monoclinic HfZrO (10-1) [P21/c, no. 14]
functional: DFT-r2SCAN
surface energy per unit area: 2.0 J/m^2

NbRh3/3C-SiC (110) stack
functional: r2SCAN with HSE06 band edges
remark: this method failed its lab check
n-type Schottky barrier height: 0.80 eV
p-type Schottky barrier height: 1.42 eV

Sc6GeS3 [P21/m]
functional: DFT-r2SCAN
plasma energy: 1.86 eV
rms Fermi velocity ⟨v_F²⟩^(1/2): 1.94 ×10⁵ m/s
figure of merit ρ0λ: 29.7 ×10⁻¹⁶ Ω m²
plasma frequency along the direction where it is lowest: 1.73 eV
ωp,max: 1.94 eV
ρ0λ along the best axis: 27.8 ×10⁻¹⁶ Ω m²

trinickel diborate kotoite, vacancy-mediated nickel self-diffusion, ion charge: 2, path: the easiest that leads in all three directions
functional: r2SCAN+U on a learned potential's paths
energy barrier for 3D migration: 1.93 eV

orthorhombic Ba5SrZn6 [Cmmm, no. 65]
functional: DFT-r2SCAN
Re(ε) at 633 nm: -4.3
Im(ε) at 633 nm: 13

triclinic C12H12AgN3O3S [P-1, no. 2]
functional: r2SCAN+rVV10
4d-projected electron count per Ag site in the occupied bands: 9.9
VBM-referenced center of mass of the occupied Ag 4d partial DOS: -1.72 eV
2p-projected electron count per C site in the occupied bands: 2.8
VBM-referenced center of mass of the occupied C 2p partial DOS: -5.32 eV
2p-projected electron count per O site in the occupied bands: 4.5
VBM-referenced center of mass of the occupied O 2p partial DOS: -3.28 eV

Ag4CdGe2S7 [Cc], electrons
functional: HSE06 + SOC
S at carrier concentration 1e+18 cm⁻³ and T = 300 K: -286 μV/K
S at carrier concentration 1e+19 cm⁻³ and T = 300 K: -116 μV/K
S at carrier concentration 1e+20 cm⁻³ and T = 300 K: -31 μV/K

Sr2AgAuAs2 [P-6m2]
functional: r2SCAN+rVV10
total DOS at the Fermi energy calculated with SOC: 0.017 per eV per atom

ThTiAsO [P4/nmm]
functional: DFT-r2SCAN
nearest-neighbour bond length d(Th–O): 2.40 Å
nearest-neighbour bond length d(Ti–As): 2.66 Å

hexagonal Fe3PdSb4 [P63/mmc, no. 194]
functional: DFT-r2SCAN
shear modulus μ: 44 GPa
modulus of elasticity in tension: 110 GPa

LaFe2GeC [Cmcm]
functional: DFT-r2SCAN
shear modulus μ: 63.8 GPa
modulus of elasticity in tension: 160 GPa
ν: 0.25
crystal density: 6.98 g/cm3
bulk modulus: 107 GPa
universal anisotropy index A^U: 0.38

C17H8F3N5 [P-1]
functional: DFT-HSE06
calculated Eg^dir: 1.53 eV
calculated band gap including spin-orbit coupling: 1.53 eV

trigonal K3DyOs2O9 [P-3m1, no. 164]
functional: DFT-r2SCAN
mean atomic volume: 13 Å3/atom

triclinic La2SiO4(CO3) [P-1, no. 2]
functional: DFT-r2SCAN
rms displacement of La along the a axis at 298 K: 0.076 Å
rms displacement of La along the b axis at 298 K: 0.081 Å
298 K rms displacement ⟨u_c²⟩^(1/2) of lanthanum atoms: 0.073 Å
rms displacement of Si along the a axis at 298 K: 0.067 Å
rms displacement of Si along the b axis at 298 K: 0.068 Å
298 K rms displacement ⟨u_c²⟩^(1/2) of silicon atoms: 0.069 Å

orthorhombic CoAsO4 (110) [Imma, no. 74], 6.0 Å film
functional: DFT-HSE06
surface electron affinity (EA): 4.2 eV

orthorhombic Pd5AuAl6 [Cmmm, no. 65]
functional: DFT-r2SCAN
Re(ε) at 633 nm: -4.3
Im(ε) at 633 nm: 2.8